Simulation summary

melt-quenched amorphous antimony-tellurium-selenium (36 at.% Sb, 34 at.% Te and 30 at.% Se) by r²SCAN+rVV10 (remark: a learned potential made the glass; this method failed its lab check; its conductivities tend to be low) -> vibrational thermal conductivity at 600 K in the Allen–Feldman model 0.169 W/mK